DFT results

Crystal	Space group	Theory	Elastic constant C46 [GPa]
Sc3ZrRh	No. 12	r²SCAN	-5.2